- C14H26CoO6 [P-1]: r²SCAN+rVV10 (remark: without LO-TO splitting) highest optical phonon frequency at Γ 3298 cm⁻¹
- Ba2AgC [P-1]: r2SCAN (remark: the magnetic order is undecided) largest site-resolved magnetic moment 0.03 Bohr magnetons, saturation magnetization 0.01 T, abs((N_↑ − N_↓)/(N_↑ + N_↓)) at EF 4 %
- Pt6ScTa [P4/mmm]: r2SCAN bulk modulus 247 GPa
- Ir3NiRh3 [P63/m]: r2SCAN Ni 3d PDOS at EF (states/eV/Ni atom) 1.32, Rh 4d PDOS at EF (states/eV/Rh atom) 1.27, Ir 5d PDOS at EF (states/eV/Ir atom) 1.15
- Ga8In6Sn [R-3]: r2SCAN hyperbolic spectral bandwidth Δ(ħω) 0.00 eV, avg. Im ε_inter for λ from 800 to 2500 nm 51
- InSb2Tb [P21/m], compare: mixture: BEEF-vdW against the same mixture relaxed again formation energy from competing phases (BEEF-vdW) 77 meV/atom
- AuH2K [Immm]: vdW-DF-cx average volume per atom 18 Å3/atom
- calcium ferrite-type CaAl2O4 [Pnma]: G₀W₀@r²SCAN calculated Eg (G0W0) 8.36 eV
- KHg2AlTe4 [C2221]: HSE06 calculated band gap 1.0 eV
- CHf2Mn2Si2 [C2/m]: r2SCAN NN Mn–C separation 1.83 Å, NN Mn–Si separation 2.29 Å, NN Hf–C separation 2.39 Å
- Au6Ge3La2 [P-62m]: r2SCAN (remark: metallic, and in good metals electrons carry most of the heat) B/G ratio 5.83, vl 3.13 km/s, shear-wave speed cs 1.17 km/s, mean sound speed 1.33 km/s, Debye temperature TD 142 K, amorphous limit of the lattice thermal conductivity 0.39 W/(m·K)
- B3Ir2(0001) [P63/mmc], terminated by a half layer of B over Ir: r2SCAN outward displacement of the outermost B atoms relative to the slab centre -0.67 Å
- zircon-type terbium(III) phosphate: revPBE elastic tensor component C33 334 GPa, elastic tensor component C44 63.2 GPa, elastic tensor component C66 17.1 GPa
- PtZn3, film, in (100) orientation,, around 8 angstroms thick, outermost platinum swapped out for palladium: r2SCAN (remark: doubtful) work function 4.5 eV
- La2Sc2O [P4/mmm]: r2SCAN formation enthalpy -1.3 eV per atom
- H2HfSe2(0 1 0) [C2/m], 11.4 Å thick layer: LDA surface ionization potential 5.9 eV